Simulation summary

r2SCAN+rVV10 run on RbAuBr₃ in C2/m finished: average Bader charge of Rb = 0.87 e, average Bader charge of Au = 0.38 e, average Bader charge of Br = -0.42 e
DFT (r2SCAN) run on YAu₄Zn in C2/m finished: average Bader charge of Y = 1.90 e, average Bader charge of Au = -0.62 e, average Bader charge of Zn = 0.56 e
r2SCAN+rVV10 run on CoNb₄Te₄ in Pbam finished: average Bader charge of Co = -1.06 e, average Bader charge of Nb = 1.00 e, average Bader charge of Te = -0.73 e
r2SCAN+rVV10 run on C₈H₈BrN₃O₂S in P-1 finished: average Bader charge of C = 0.36 e, average Bader charge of H = 0.36 e, average Bader charge of O = -1.23 e, average Bader charge of N = -1.02 e, average Bader charge of S = -0.16 e, average Bader charge of Br = -0.07 e
r2SCAN+rVV10 run on C₄H₈Cl₄NOP in P2₁/c finished: average Bader charge of C = 0.23 e, average Bader charge of H = 0.08 e, average Bader charge of P = 3.35 e, average Bader charge of O = -1.48 e, average Bader charge of N = -1.59 e, average Bader charge of Cl = -0.46 e
DFT (r2SCAN) run on LaPd₅In₂ in Immm finished: average Bader charge of La = 1.52 e, average Bader charge of Pd = -0.56 e, average Bader charge of In = 0.63 e
DFT (r2SCAN) run on Ni₁₅CuSb₄ in P4/mmm finished: average Bader charge of Ni = -0.09 e, average Bader charge of Cu = 0.03 e, average Bader charge of Sb = 0.33 e
DFT (r2SCAN) run on Bi₃ScTi₃O₁₂ in Pc finished: average Bader charge of Bi = 2.00 e, average Bader charge of Sc = 2.12 e, average Bader charge of Ti = 2.31 e, average Bader charge of O = -1.25 e